Calculated properties

r2SCAN+rVV10 run on Br6CsLiTh (P-31c, No. 163) finished: electron effective mass for density of states calculations = 33 m_0, conduction-band effective DOS at room temperature = 4.8e+21 cm⁻³, E_CB2 − E_CB1 = 0.00 eV, hole mass = 12 m_0, m_dh* = 11 m_0, effective density of states for holes at room temperature = 9e+20 cm⁻³